With r²SCAN, we obtain for Sc6Al2O (Fm-3m, No. 225) a unit cell volume of 688.1 Å³, a number of atoms in the cell of 36 and a volume per atom of 19.11 Å³.
Calculations on Bi2HgSe2Br4 (P21/c, No. 14) with GGA-PBEsol yield a unit cell volume of 580.7 Å³ and a number of formula units Z of 2.
With r²SCAN, we obtain for AgO (P21/c) a unit cell volume (8 atoms) of 108.0 Å³ and a volume per atom of 13.51 Å³.
Calculations on Cd2Zr2P3Cl3 (C2/m, No. 12) with PBE+D3(BJ) yield a cell volume of 448.8 Å³, a number of atoms in the cell of 20 and a volume per atom of 22.44 Å³.